{"formula": "CrNi2", "sg": "Cmcm", "xc": "r²SCAN", "ρλ along the worst axis [×10⁻¹⁶ Ω m²]": 14.3}
{"formula": "monoclinic BiMoTi4", "sg": "C2/m", "xc": "r²SCAN", "ρλ along the worst axis [×10⁻¹⁶ Ω m²]": 42.1}
{"formula": "monoclinic VMnI6", "sg": "C2/m", "xc": "r²SCAN+U+rVV10", "ρλ along the worst axis [×10⁻¹⁶ Ω m²]": 77.0, "transport spin polarization [%]": 94}
{"formula": "CoNiGa2", "sg": "P4/mmm", "xc": "r²SCAN", "ρλ along the worst axis [×10⁻¹⁶ Ω m²]": 11.6, "transport spin polarization [%]": 48}
{"formula": "CaRh4P2", "sg": "P42/mnm", "xc": "r²SCAN", "ρλ along the worst axis [×10⁻¹⁶ Ω m²]": 22.8}
{"formula": "orthorhombic AuCuY", "sg": "Cmcm", "xc": "r²SCAN", "ρλ along the worst axis [×10⁻¹⁶ Ω m²]": 22.2}
{"formula": "tetragonal AlIn2MgSr", "sg": "I-4m2", "xc": "r²SCAN", "ρλ along the worst axis [×10⁻¹⁶ Ω m²]": 57.1}
{"formula": "monoclinic Nb2Sc4N3S3", "sg": "C2/c", "xc": "r²SCAN", "ρλ along the worst axis [×10⁻¹⁶ Ω m²]": 60.0}
{"formula": "hexagonal RhCa3", "sg": "P63/m", "xc": "r²SCAN", "ρλ along the worst axis [×10⁻¹⁶ Ω m²]": 38.3}
{"formula": "rhombohedral FeY", "sg": "R-3m", "xc": "r²SCAN+rVV10", "ρλ along the worst axis [×10⁻¹⁶ Ω m²]": 35.2, "transport spin polarization [%]": 22}
{"formula": "tetragonal Pd4BaSi2", "sg": "P42/mnm", "xc": "r²SCAN", "ρλ along the worst axis [×10⁻¹⁶ Ω m²]": 16.4}
{"formula": "tetragonal RhMoV2", "sg": "P4/mmm", "xc": "r²SCAN", "ρλ along the worst axis [×10⁻¹⁶ Ω m²]": 9.34, "transport spin polarization [%]": 14}
{"formula": "orthorhombic NbTi2C3", "sg": "Pnma", "xc": "r²SCAN", "ρλ along the worst axis [×10⁻¹⁶ Ω m²]": 14.8}
{"formula": "Ag8Te", "sg": "I4/mmm", "xc": "r²SCAN", "ρλ along the worst axis [×10⁻¹⁶ Ω m²]": 18.1}
{"formula": "orthorhombic PtRhMg", "sg": "Imma", "xc": "r²SCAN", "ρλ along the worst axis [×10⁻¹⁶ Ω m²]": 12.6}
{"formula": "tetragonal Ni2CoTi3", "sg": "P4/mmm", "xc": "r²SCAN", "ρλ along the worst axis [×10⁻¹⁶ Ω m²]": 14.6, "transport spin polarization [%]": -30}
{"formula": "Ir2CuZn3", "sg": "Cmmm", "xc": "r²SCAN", "ρλ along the worst axis [×10⁻¹⁶ Ω m²]": 22.8}
{"formula": "Ba2Cu15Zn2", "sg": "R-3m", "xc": "r²SCAN", "ρλ along the worst axis [×10⁻¹⁶ Ω m²]": 21.5}
{"formula": "orthorhombic Ir2RuV", "sg": "Ama2", "xc": "r²SCAN", "ρλ along the worst axis [×10⁻¹⁶ Ω m²]": 11.6}
{"formula": "orthorhombic IrRh2W", "sg": "Cmcm", "xc": "r²SCAN", "ρλ along the worst axis [×10⁻¹⁶ Ω m²]": 13.3}
{"formula": "rhombohedral Fe12SrB6", "sg": "R-3m", "xc": "r²SCAN", "ρλ along the worst axis [×10⁻¹⁶ Ω m²]": 17.9, "transport spin polarization [%]": 56}
{"formula": "rhombohedral TaLaN2", "sg": "R-3m", "xc": "r²SCAN", "ρλ along the worst axis [×10⁻¹⁶ Ω m²]": 14.9}
{"formula": "orthorhombic AlGa2Ti2", "sg": "Cmc21", "xc": "r²SCAN", "ρλ along the worst axis [×10⁻¹⁶ Ω m²]": 26.1}
{"formula": "orthorhombic PtLa3Sb", "sg": "Pnma", "xc": "r²SCAN+rVV10", "ρλ along the worst axis [×10⁻¹⁶ Ω m²]": 64.5}
{"formula": "tetragonal Ni5HfSb", "sg": "P4/mmm", "xc": "r²SCAN", "ρλ along the worst axis [×10⁻¹⁶ Ω m²]": 35.9}
{"formula": "monoclinic IrLa4Te2S", "sg": "P2/m", "xc": "r²SCAN+rVV10", "ρλ along the worst axis [×10⁻¹⁶ Ω m²]": 41.4}
{"formula": "monoclinic Bi2Au3Sb2", "sg": "C2/m", "xc": "r²SCAN+rVV10", "ρλ along the worst axis [×10⁻¹⁶ Ω m²]": 23.4}
{"formula": "monoclinic In3Ni2Sr3", "sg": "C2/m", "xc": "r²SCAN", "ρλ along the worst axis [×10⁻¹⁶ Ω m²]": 31.2}
{"formula": "tetragonal AlIrTa", "sg": "I4mm", "xc": "r²SCAN", "ρλ along the worst axis [×10⁻¹⁶ Ω m²]": 12.2}
{"formula": "orthorhombic ZnAg2Ba3", "sg": "Pnma", "xc": "r²SCAN", "ρλ along the worst axis [×10⁻¹⁶ Ω m²]": 50.4}
{"formula": "Ni2RhSb6", "sg": "P-31m", "xc": "r²SCAN", "ρλ along the worst axis [×10⁻¹⁶ Ω m²]": 36.0}
{"formula": "tetragonal Ir4Ca2GeSi3", "sg": "P-4m2", "xc": "r²SCAN", "ρλ along the worst axis [×10⁻¹⁶ Ω m²]": 54.1}